crystal & space group & system & theory & computed bandgap energy [eV] & observed \\
\hline
Bi1 Ga1 O5 Zr1 & P2$_{1}$/c & - & r2SCAN+rVV10 & 3.07 & - \\
As2 O9 S2 & P2$_{1}$/c & 0.5 GPa & r2SCAN+D3(BJ)+SOC & 4.88 & - \\
Al1 C2 N2 Zr3 & P3m1 & same cell size and shape as Nb$_{3}$AlC$_{2}$N$_{2}$ & AM05 & 0.00 & - \\
Al1 Mg4 Y6 Zn1 & P2/m & (1,1) superlattice & WC & 0.00 & - \\
Bi2 Mg1 Te4 & R$\bar{3}$m & - & hybrid DFT (HSE06) & 1.36 & - \\
C4 Co1 Sr2 & P$\bar{1}$ & - & DFT (r2SCAN) & 0.57 & - \\
Bi2 Sb1 Te3 & P$\bar{3}$m1 & -3% uniaxial strain parallel to [0001] & r2SCAN+D3(BJ) & 0.00 & - \\
NaCl-type ytterbium monosulfide & - & single point on the r2SCAN geometry & hybrid DFT (HSE06) & 0.63 & band gap = 1.0 eV (approximate value) \\
Ba2RhAg & Amm2 & - & DFT (r2SCAN) & 0.00 & - \\
Cs2SnI6 & Fm-3m & on the r2SCAN+rVV10 structure & PBE0 & 1.43 & - \\
As3 Ga2 In2 N1 & P3m1 & - & DFT-LDA & 0.00 & - \\
Hf1 Ni1 Ti2 & P4/mmm & - & mBEEF & 0.00 & - \\
Br1 Cl1 N1 & P$\bar{1}$ & +2.4% biaxial strain parallel to (100) & HSE06+D3 & 3.21 & - \\
Li1 Na1 S1 Se1 Zn1 & Cm & - & evGW0@r2SCAN & 3.38 & - \\
Ra2SiO4 & P213 & - & hybrid DFT (HSE06) & 4.80 & - \\
Al1 In1 N3 Sc1 & P3m1 & - & hybrid DFT (HSE06) & 2.87 & - \\